Calculated properties

crystal; space group; system; functional; remark; result
MoSeS; P-3m1, no. 164; S vacancy (V_S); HSE; -; "(1-/0) acceptor level above the valence band 0.92 eV; (1-/0) acceptor level below the conduction band 0.35 eV"
Hg2As3Br; C2/c, no. 15; for T = 300 K; r2SCAN+rVV10; -; "lattice component of thermal conductivity (κl) 1.0 W m⁻¹ K⁻¹; isotopically pure lattice thermal conductivity 1.0 W m⁻¹ K⁻¹; lattice thermal conductivity at a grain size of 100 nm 0.79 W m⁻¹ K⁻¹; phonon thermal diffusivity 0.65 mm²/s; CV 1.56 MJ/(m³ K); heat-capacity-weighted phonon–phonon linewidth in per cent of frequency 2.6"
Ba2RuIrSi2; P-4m2, no. 115; -; r2SCAN+rVV10; -; mean atomic volume 27.8 Å3/atom
In3Ga2AsSb4; R3m, no. 160; -2.25% axial strain along [0001] at fixed cross-section; SOGGA; -; lowest q = 0 optical phonon frequency ν_opt (minus sign if imaginary) 23.96 cm^-1
bcc Na(110)/orthorhombic Zn2SnO4(010) [spinel (110)]; -; -; r2SCAN+rVV10; -; "minimum atom–atom distance between film and substrate 2.17 angstrom; interface dipole -1.49 eV"
In(TeO3)Cl; P21/c; at 300 K; r2SCAN+rVV10; -; "frequency below which phonons contribute 50% of κL 39 cm^-1; frequency below which phonons contribute 90% of κL 133 cm^-1"
Ba7ZnBi2O2; I4/mmm, no. 139; -; r2SCAN+rVV10; -; magnetic moment per atom 0.17 μB/atom
HoCuGe; P6_3/mmc, no. 194; n-type conduction; r2SCAN with spin–orbit coupling; The undoped crystal's own electrons and holes change the coefficient by 10 μV/K or more up to 10²¹ per cm³ at 300 K, up to 10²¹ at 600 K and up to 10²¹ at 900 K, and the second set's often at heavier doping and lower temperature too. Those values hang on the overlap, and on giving electrons and holes the same relaxation time. r2SCAN can close a real gap. In the DFT code and without spin-orbit coupling, HSE06 gives these bands no gap; "thermoelectric power (TEP) at 600 K with doping of 1e+18 per cubic centimetre -25 μV/K; thermoelectric power (TEP) at 600 K with doping of 1e+19 per cubic centimetre -25 μV/K; thermoelectric power (TEP) at 600 K with doping of 1e+20 per cubic centimetre -26 μV/K; thermoelectric power (TEP) at 600 K with doping of 1e+21 per cubic centimetre -30 μV/K"
InAsO4; Cmcm; -; GGA-PBEsol; -; ε(0) 10.5
TmRuGa3; Pm-3m; -; r²SCAN; -; "Tm 5d orbital occupancy per atom 2.3; DOS-weighted average of E − EF over occupied Tm 5d states -2.85 eV; Ru 4d orbital occupancy per atom 7.4; DOS-weighted average of E − EF over occupied Ru 4d states -2.17 eV; Ga 4s orbital occupancy per atom 1.0; DOS-weighted average of E − EF over occupied Ga 4s states -6.75 eV"
La6TcO12; R-3; -; r²SCAN; -; "minimum technetium–oxygen bond distance d_min 1.95 angstrom; minimum lanthanum–oxygen bond distance d_min 2.33 angstrom"
V3GaN; Cmcm, no. 63; -; r²SCAN; -; "V 3d orbital occupancy per atom 3.8; DOS-weighted average of E − EF over occupied V 3d states -2.14 eV; Ga 4s orbital occupancy per atom 1.2; DOS-weighted average of E − EF over occupied Ga 4s states -7.35 eV; Ga 4p orbital occupancy per atom 2.6; DOS-weighted average of E − EF over occupied Ga 4p states -3.07 eV"
CsH3PO3F; P2_1/c, no. 14; -; r2SCAN+rVV10; without LO-TO splitting; maximum zone-center phonon frequency (no LO-TO splitting) 2812 cm^-1
Ga3AlO6; R-3; Ho on Ga's site, site 6c at 0 0 0.18; r2SCAN with HSE06 band edges; -; spectral width of the emission at T = 300 K (e⁻ capture, initial q = +1) 0.75 eV
Sr8CaCu4Re3O24; Pm-3m, no. 221; -; r2SCAN+U; -; "ΔE_hull 59 meV atom⁻¹; mass density 6.30 g cm⁻³; formation energy E_f calculated with spin–orbit coupling (SOC) -2.329 eV/atom"
AgZn2GaO4; I-42m, no. 121; n-type conduction; r2SCAN with spin–orbit coupling; The undoped crystal's own electrons and holes change the coefficient by 10 μV/K or more up to 10¹⁸ per cm³ at 600 K and up to 10¹⁹ at 900 K, and the second set's often at heavier doping and lower temperature too. Those values hang on the gap, and on giving electrons and holes the same relaxation time. r2SCAN usually makes a gap too narrow. HSE06 gives these bands a gap of 1.60 eV; "thermoelectric power (TEP) at 900 K with doping of 1e+18 per cubic centimetre -202 μV/K; thermoelectric power (TEP) at 900 K with doping of 1e+19 per cubic centimetre -191 μV/K; thermoelectric power (TEP) at 900 K with doping of 1e+20 per cubic centimetre -92 μV/K"
BaLu2O4; Pnma, no. 62; Lu-on-Ba antisite defect (Lu_Ba); DD-RSH-CAM; further charges may be stable; "ZPL energy for hole capture by the 0 charge state 5.51 eV; dFC (hole capture, initial charge state 0) 1.21 eV; mean phonon energy Eph for capture of a hole by the 0 charge state 43 meV; lower bound on the electron–phonon coupling strength (Huang–Rhys S) for hole capture at defect charge 0 28.0; crossing-point barrier for nonradiative multiphonon hole capture by the center in charge state 0 3.81 eV; PL peak position for radiative hole capture by the 0 charge state 4.30 eV"
Hf6ZrAl; Amm2, no. 38; -; r²SCAN; -; "Hf 5d PDOS at EF (states/eV/Hf atom) 0.87; Zr 4d PDOS at EF (states/eV/Zr atom) 0.84; Al 3p PDOS at EF (states/eV/Al atom) 0.28"
KNbI3Cl3; R3m; -; r2SCAN+rVV10; -; "mn* parallel to the (001) plane 1.4 m_e; me* along c 1.5 m_e"
Ta2Ni5Pd; P4/mmm, no. 123; -; GGA-PBEsol; -; magnetic moment per atom 0.00 μB/atom
Cd7HgSeTe7; Pmm2, no. 25; -; LMBJ; -; CBM effective mass 0.14 m_e
Sr2ZnSbP; Cmc2_1, no. 36; -; r2SCAN and r2SCAN+rVV10; signs depend on the cell's orientation; "electronic contribution to the Pockels coefficient r51 -0.90 pm/V; electronic contribution to the Pockels coefficient r42 0.55 pm/V; electronic contribution to the Pockels coefficient r13 -0.76 pm/V; electronic contribution to the Pockels coefficient r33 0.58 pm/V; electronic contribution to the Pockels coefficient r23 0.58 pm/V"
ZnAl2GeSe6; C2, no. 5; -; r2SCAN+rVV10; -; magnetic moment per atom 0.00 μB/atom
C20H22Cl2CuN2O2; P-1, no. 2; -; HSE; -; theoretical band gap Eg 2.96 eV
Y2GeAt2; R-3m, no. 166; -; r2SCAN+rVV10; -; "minimum yttrium–germanium bond distance d_min 2.90 angstrom; minimum yttrium–astatine bond distance d_min 3.24 angstrom"
Pr2TeS2; P-3m1, no. 164; -; r2SCAN+rVV10; -; "mn* parallel to the (001) plane 0.48 m_e; me* along c 0.81 m_e"
NdCuAl3; I4mm, no. 107; -; r²SCAN; metallic, and in good metals electrons carry most of the heat; "electronic thermal conductivity from the Wiedemann–Franz law at 300 K 62 W m⁻¹ K⁻¹; Pugh ratio (K/G) 1.54; speed of sound (longitudinal) 5.77 km/s; transverse elastic wave velocity vt 3.40 km/s; average sound velocity 3.77 km/s; Debye characteristic temperature 421 K; lower limit of lattice thermal conductivity 0.99 W m⁻¹ K⁻¹"
Sr3Zn2P4; C2/m, no. 12; -; HSE06 with spin–orbit coupling; -; "undoped thermopower S at 300 K with relaxation time inversely proportional to the DOS 246 μV/K; undoped thermopower S at 600 K with relaxation time inversely proportional to the DOS 100 μV/K; undoped thermopower S at 900 K with relaxation time inversely proportional to the DOS 45 μV/K"
As2Te2S; P-1; -; r2SCAN+rVV10; -; heat of formation -0.01 eV/atom
HfZrSnS3Se3; Cm, no. 8; -; rev-vdW-DF2; -; theoretical min. direct gap 0.821 eV
perovskite ScCrO3 (121) surface; -; -; r²SCAN; -; surface energy 1.65 J m⁻²
ScMn6Ge6; P6/mmm; (0001) surface; RPBE; -; surface energy 1.36 J m⁻²